First-principles data

crystal & space group & theory & difference between the largest and the smallest expansion along the cell's axes, from 300 K to 1200 K, in dynamics under a potential corrected by DFT [10⁻⁶/K] & size of the mean linear thermal expansion from 300 to 1200 K [10⁻⁶/K] \\
\hline
CoNb2(P2O7)3 & P21/c & PET-OMat corrected by r2SCAN+U & 13.7 & 10.9 \\